compound	symmetry	functional	electron effective mass [mₑ]
MnMgTe4	P21/c	r2SCAN+rVV10	0.99